Simulation summary

Within DFT (r2SCAN), Pd5AuAs2 [Immm] is found to have a shortest Pd–As bond length of 2.46 angstrom and a shortest Pd–Au bond length of 2.85 angstrom.